AgAlSiTe4 (I-4), wavelength: 2090 by crystal optics for second-harmonic generation (r2SCAN's bands, shifted to HSE06's gap) => birefringence at 2090 nm 0.004
Li₂PdBr₅ (Cmcm, orthorhombic) by r2SCAN+rVV10 => daylight through a 10 nm film 62 %, width of hyperbolic range 1.41 eV, mean interband ε2 from 800 to 2500 nm 1.4
BiInO₃ (Pnma, orthorhombic) by r2SCAN shifted to the HSE06 gap+SOC => refractive index at 589 nm (along a) 2.45, refractive index at 589 nm (along b) 2.50, refractive index at 589 nm (along c) 2.51
CuInTeS (Cc, monoclinic), neutral vacant tellurium site, Te-rich chemical potentials by r2SCAN+rVV10 => unrelaxed formation energy 3.27 eV, change of net moment 0.0 μB
PbGe3Se6 (Pm) by r2SCAN+rVV10 => shortest distance from Se to its first shell of neighbours 2.456 Å, longest distance from Se to its first shell of neighbours 3.542 Å
Dy₃Ni₂Ga₃ (Cmcm, orthorhombic) by r2SCAN meta-GGA => density 8.81 g/cm³, energy above competing phases 24 meV/atom, states at Fermi level 0.75 per eV per atom
La2AuScTe5 (Cmc21) by r2SCAN+rVV10 => band centre from the valence band top (filled shells, Sc 3d) -2.69 eV, electrons per atom (filled shells, Te 5s) 1.7, band centre from the valence band top (filled shells, Te 5s) -11.52 eV, electrons per atom (filled shells, Te 5p) 4.5, band centre from the valence band top (filled shells, Te 5p) -3.06 eV
LiGdMg₂Mo₆O₁₆ (P3m1, trigonal) by r2SCAN+U => density 5.75 g/cm³, energy above competing phases 95 meV/atom
HfNbZn6 (P4/mmm) by r2SCAN meta-GGA => volume 15.4 Å³/atom
ZnNi5Se8 (F-43m) by r2SCAN meta-GGA => mean Bader basin volume (Zn) 14.4 Å³, mean Bader basin volume (Ni) 11.5 Å³, mean Bader basin volume (Se) 23.5 Å³
La5Pd2O12 (C2/m) by r2SCAN meta-GGA (remark: without LO-TO splitting) => highest zone-center phonon 591 cm-1
Cmc21 Rb2Se3(110) on R3m MoS2(0001) by r2SCAN+rVV10 with HSE06 band edges => valence offset (film less substrate) 0.58 eV, conduction offset (film less substrate) 0.72 eV
Rb₂MgCdF₆ (Fm3̄m, cubic) by rSCAN (remark: doubtful: it includes the strain energy of another functional's geometry) => formation energy -3.13 eV/atom
In₉Sn₂Bi (P4/mmm, tetragonal), neutral tin antisite on the indium site (site 2 of 4), periodic cell with 24 atoms by r2SCAN meta-GGA => density of states within about 0.4 eV of the Fermi level 0.477 states/eV per atom
Na₂CdZrS₄ (P2/m, monoclinic) by r2SCAN meta-GGA => volume 21.0 Å³/atom
Sc₃Se₂S (Immm, orthorhombic) by r2SCAN meta-GGA => bulk modulus 90 GPa